First-principles data

CaAl12O19 (space group P63mc) by r²SCAN -> spontaneous polarisation 3.4 μC/cm², switching barrier upper bound 0.3 meV/atom, polar well depth upper bound 0.3 meV/atom, ideal switching field upper bound 2.5 MV/cm, non-polar reference's energy above the crystal 0.3 meV/atom
Cs₄BaP₆O₁₈ (space group P31c) by r²SCAN -> spontaneous polarisation 1.1 μC/cm², switching barrier upper bound 8.1 meV/atom, polar well depth upper bound 8.1 meV/atom, ideal switching field upper bound 111 MV/cm, non-polar reference's energy above the crystal 8.1 meV/atom